DFT (r2SCAN) run on La2PbSi2 [#65] finished: magnetic moment = 0.00 μB/formula unit
DFT (r2SCAN) run on PbNi3S2 [#166] finished: magnetic moment = 0.00 μB/formula unit
DFT (r2SCAN) run on Sc5Ni3 [#193] finished: magnetic moment = 0.00 μB/formula unit
SCAN run on CoCuAl [#156] (remark: another spin order may be lower) finished: magnetic moment = 1.55 μB/formula unit
r2SCAN+rVV10 run on FeTa2Se5 [Cmcm] finished: magnetic moment = 0.00 μB/formula unit
r2SCAN+rVV10 run on Ca2LaBr6 [#11] (remark: the magnetic order is undecided) finished: magnetic moment = 0.00 μB/formula unit
BLYP run on MnFe4Pt3 [Pm] finished: magnetic moment = 0.00 μB/formula unit
hybrid DFT (HSE06) run on SrS3 [P-421m] finished: magnetic moment = 0.00 μB/formula unit
LAK run on FePd [R-3m] finished: magnetic moment = 3.30 μB/formula unit
DFT (r2SCAN) run on eta2-CuAl [#12] finished: magnetic moment = 0.00 μB/formula unit
optB86b-vdW run on Sb3Se4 [#12] finished: magnetic moment = 0.00 μB/formula unit
DFT (r2SCAN) run on ScTa3N4 [Pm-3m] finished: magnetic moment = 0.00 μB/formula unit
DFT (PBEsol) run on MoP2 [Pm] finished: magnetic moment = 0.00 μB/formula unit
DFT (r2SCAN) run on YMnAl2 [Cmcm] finished: magnetic moment = 3.19 μB/formula unit
DFT (PBEsol) run on Hf3FeRh2 [P4/mmm] (remark: doubtful) finished: magnetic moment = 0.32 μB/formula unit
DFT (r2SCAN) run on CaRuInGe2 [#129] finished: magnetic moment = 0.00 μB/formula unit
LDA (VWN) run on Ir2NiCu [#187] finished: magnetic moment = 0.00 μB/formula unit
BEEF-vdW run on NiC2N2SeS [#8] (remark: another spin order may be lower) finished: magnetic moment = 2.00 μB/formula unit
DFT (r2SCAN) run on CaPoO3 [#173] finished: magnetic moment = 0.00 μB/formula unit
DFT (r2SCAN) run on LiPd2H [#164] finished: magnetic moment = 0.00 μB/formula unit
rVV10 run on Mn4S3Te [#8] (remark: not the ground state) finished: magnetic moment = 19.58 μB/formula unit
DFT (PBEsol) run on Sr2NiO3I [#129] (remark: another spin order may be lower) finished: magnetic moment = 0.91 μB/formula unit
LAK run on NaBeP [F-43m] finished: magnetic moment = 0.00 μB/formula unit
DFT (r2SCAN) run on TaMnFe [#74] finished: magnetic moment = 3.74 μB/formula unit